r2SCAN+rVV10 run on C5H6Br2S5 (P-1) finished: elastic constant C44 = 8.4 GPa, elastic constant C55 = 4.0 GPa, elastic constant C66 = 2.8 GPa, elastic constant C14 = 2.8 GPa, elastic constant C15 = 2.4 GPa, elastic constant C16 = 0.2 GPa